compound; space group; theory; μ_0M_s [T]; spin polarization at E_F [%]
Na4(O2)3; Cc; DFT-r2SCAN; 0.20; -100